Calculations on BaGeSi3O9 (space group P-6c2) with MACE-MPA-0 (machine-learned potential) yield a cell volume of 374.0 Å³ and a number of formula units Z of 2.
Calculations on Sc3CrO6 (scandium chromium oxide) (space group R-3, No. 148) with r²SCAN0 yield a cell volume (hexagonal axes) of 672.6 Å³ and a number of atoms in the cell of 60.
With DFT-r2SCAN, we obtain for the Ta-Tl compound Ta3Tl (space group P4/mmm, No. 123) a cell volume of 75.77 Å³ and a number of atoms in the cell of 4.
Calculations on AcPtInSn2 (space group P4/nmm) with DFT-r2SCAN yield a unit cell volume (Z = 2) of 267.1 Å³.
With DFT-r2SCAN, we obtain for Y2ZnRhO6 (yttrium zinc rhodium oxide) (space group P21/c, No. 14) a cell volume (20 atoms) of 228.4 Å³.
With SCAN+rVV10, we obtain for Sr2PbS3 (strontium lead sulfide) (space group P-3m1, No. 164) a cell volume V (Z = 1) of 162.2 Å³.
With r²SCAN+U, we obtain for K2CaCoF6 (potassium calcium cobalt fluoride) (space group P2/m, No. 10) a unit cell volume (10 atoms) of 152.5 Å³.
Calculations on SrLa2PbO6 (space group R-3) with DFT-r2SCAN yield a cell volume (hexagonal axes) of 499.6 Å³ and a number of atoms in the cell of 30.